Crystal & Space group & Case & Theory & Remark & Result \\
\hline
Y2Pd6Si & R-3m & - & r2SCAN & - & bare Drude plasma energy 4.51 eV; lowest bare plasma energy over all polarisations 3.55 eV; first (lowest) plasmon energy 10.74 eV; absorptance averaged over the solar spectrum in the opaque limit 42 %; luminous transmittance of a 10 nm thick film 21 %; spectral width of the indefinite-permittivity range 0.00 eV \\
Br₂O₂Pb₂Zn & #12 & - & r2SCAN+rVV10 & - & magnitude of CQ(Br) 38.4 MHz; max. NQR freq. (Br) 19.2 MHz \\
Al₅Ni₃Zr₂ & #36 & - & r2SCAN & - & average imaginary part of the interband relative permittivity (800–2500 nm) 33 \\
Ag3VF8 & C222 & - & r2SCAN & - & E_above_hull 83 meV per atom; cohesive energy Ec 3.70 eV/atom; ρ_calc 4.11 g/cm^3 \\
MgGa2 & P63/mmc & - & r2SCAN & - & elastic stiffness C11 90.6 GPa; elastic stiffness C12 82.3 GPa; elastic stiffness C13 30.1 GPa; elastic stiffness C33 94.8 GPa; elastic stiffness C44 34.7 GPa \\
SrMg4O5 & C2/m & - & r2SCAN & - & ΔHf -2.82 eV/atom \\
In₄PbSr₃ & #63 & - & r2SCAN & - & ΔHf -0.63 eV/atom \\
Ca₃Ni₆Zn₂ & #229 & - & r2SCAN & - & plasma frequency 2.16 eV; vF,rms 1.93 ×10⁵ m/s; product of electrical resistivity ρ and carrier mean free path λ 23.0 ×10⁻¹⁶ Ω m² \\
C₂H₂₀CuLi₂N₆O₂₂P₆ & #2 & - & r2SCAN+U+rVV10 & - & ΔHf -1.41 eV/atom \\
CuLiO₄Pd & #74 & - & r2SCAN shifted to the HSE06 gap & - & calculated optical absorption onset relative to Eg 0.23 eV; photon energy hν at the 10 per micron onset of direct absorption 3.30 eV; direct optical absorption coefficient α at λ = 589 nm 0.00 per μm; limiting efficiency of a 0.5-micrometre-thick solar cell based on the direct absorption spectrum 8.8 % \\
C₃H₅ClN₂S & #14 & - & rVV10 & - & GH 3.71 GPa; E_Hill 10.34 GPa; VRH Poisson's ratio 0.393 \\
Mn₃O₄Zn & #121 & - & r2SCAN & - & ρ_calc 4.85 g/cm^3; formation energy with respect to competing phases 20 meV per atom; cohesive energy Ec 4.64 eV/atom \\
BaNiO₈S₂ (100) surface & #12 & outermost layer O, subsurface O, from the bulk band edges & HSE06 & - & surface IP 8.83 eV \\
AgO₃Te & #11 & conduction-band electrons & HSE06 with spin–orbit coupling & - & Seebeck coefficient S at T = 300 K and doping concentration 1e+18 cm⁻³ -551 μV K⁻¹; Seebeck coefficient S at T = 300 K and doping concentration 1e+19 cm⁻³ -353 μV K⁻¹; Seebeck coefficient S at T = 300 K and doping concentration 1e+20 cm⁻³ -161 μV K⁻¹; Seebeck coefficient S at T = 300 K and doping concentration 1e+21 cm⁻³ -38 μV K⁻¹ \\
Co₃Pd₂Ru (100) surface & #11 & - & r2SCAN & - & ΔE_ads of undissociated H₂O at the r²SCAN level -0.72 eV \\
Al₃Ca₃O₁₄SbSi₂ & #150 & - & r2SCAN & without LO-TO splitting & ω_max(Γ) 1001 cm^-1 \\
CuH₄MgNa & #11 & - & HSE06 & - & calculated energy band gap 3.63 eV \\
K₂S₂SeTi & #63 & - & r2SCAN+rVV10 & - & E_above_hull 0.0 meV per atom; cohesive energy Ec 4.17 eV/atom; ρ_calc 2.79 g/cm^3 \\
BeCd4SeS4 & P1 & - & mTASK & - & CBM effective mass 0.23 m0 \\
Ge₃La₂Rh₄Zr & #115 & - & r2SCAN & - & R(450 nm) 43 %; R(550 nm) 48 %; R(633 nm) 47 %; R(650 nm) 46 % \\
BiS₂SbSe & #62 & - & HSE06+D3 & - & calculated smallest direct gap 1.55 eV; calculated band-gap energy (incl. SOC) 1.14 eV; ρ_calc 6.45 g/cm^3; formation energy with respect to competing phases 11 meV per atom \\
Cl₄CsGeRb & #107 & +2% [110] uniaxial strain & HSE06 & - & calculated energy band gap 2.31 eV \\
Br₄F₂Tl₂U & #12 & - & r2SCAN+U & - & ΔHf -1.98 eV/atom \\
Bi₂CaSe₄ & #166 & - & Boltzmann equation in r2SCAN+rVV10 & - & wave-like tunneling fraction of the lattice thermal conductivity at 300 K from the Boltzmann transport equation with r2SCAN 5.99 %; ratio of maximum to minimum directional lattice thermal conductivity at 300 K from the Boltzmann transport equation with the r2SCAN functional 3.44; lowest directional κL at 300 K (r2SCAN, phonon BTE) 0.92 W/m-K; mean phonon Γ/ω at 300 K (r2SCAN BTE) 2.32 %; average lattice thermal conductivity at 300 K from the Boltzmann transport equation with r2SCAN 2.41 W/m-K \\
GeRh₃Zr₄ & #6 & - & r2SCAN & - & elastic stiffness C46 6.0 GPa \\
Al₃Hf₂NiRh₂Ti & #38 & - & r2SCAN & - & modulus of elasticity in shear 70.0 GPa; Young's modulus 184 GPa; lateral contraction ratio ν 0.31; ρ_calc 8.77 g/cm^3; bulk modulus B 163 GPa; universal anisotropy factor AU 0.93 \\
AgO₄VZn & #82 & - & r2SCAN & signs depend on the cell's orientation & electro-optic tensor element r13 2.98 pm/V; electro-optic tensor element r41 2.78 pm/V; electro-optic tensor element r63 2.23 pm/V; electro-optic tensor element r51 0.64 pm/V \\
ZrNCl on HfNBr & - & - & HSE06 with r2SCAN's spin-orbit shift & - & calculated band gap of the bottom layer 2.97 eV; calculated band gap of the top layer 2.88 eV \\
Al₃RuY₁₀ & #194 & - & r2SCAN & - & magnitude of CQ(Al) 5.07 MHz; max. NQR freq. (Al) 1.40 MHz \\
Rb2CaCu3F12 & C2/m & - & HSE06 & - & calculated bandgap Eg for a single spin orientation 2.12 eV \\
Ba₃Mn₂O₆ & #139 & - & r2SCAN+U & - & partial DOS of Ba 5d states at EF per eV and Ba atom 0.012; partial DOS of Mn 3d states at EF per eV and Mn atom 0.29; partial DOS of O 2p states at EF per eV and O atom 0.16 \\
CeRb₂S₄Sc & #10 & - & r2SCAN+rVV10 shifted to the HSE06 gap & - & calculated optical absorption onset relative to Eg 0.08 eV; photon energy hν at the 10 per micron onset of direct absorption 5.16 eV; direct optical absorption coefficient α at λ = 589 nm 0.00 per μm; limiting efficiency of a 0.5-micrometre-thick solar cell based on the direct absorption spectrum 9.4 % \\